Computed values

* lanthanum dioxide carbonate (La2O2(CO3)) (Ama2), n-type conduction: r²SCAN with spin–orbit coupling maximum power factor divided by relaxation time at 300 K 11 ×10¹⁰ W/(m K² s), maximum power factor divided by relaxation time at 600 K 21 ×10¹⁰ W/(m K² s), maximum power factor divided by relaxation time at 900 K 26 ×10¹⁰ W/(m K² s)
* SrGe2VO6 (Pbcn): r²SCAN+U formation enthalpy -2.3 eV/atom